First-principles data

Crystal	Space group	Functional	Highest polar longitudinal frequency [cm-1]
monoclinic Mg$_5$CdS$_6$	C2/m	r²SCAN	391
orthorhombic CaRh$_2$O$_4$	Pnma	r²SCAN	668
monoclinic BaMn$_2$O(PO$_4$)$_2$	C2	r2SCAN+U and HSE06	1161
rhombohedral Sr$_4$RuO$_6$	R$\bar{3}$c	r2SCAN and HSE06	596
HgCd4Te5	R3m	r2SCAN and r2SCAN+rVV10	164
calcite-type vanadium borate	R$\bar{3}$c	PBEsol+U	1336
SrGe2O5	Cmce	r²SCAN	897
monoclinic yttrium pentaphosphide	P2$_1$/m	r²SCAN	484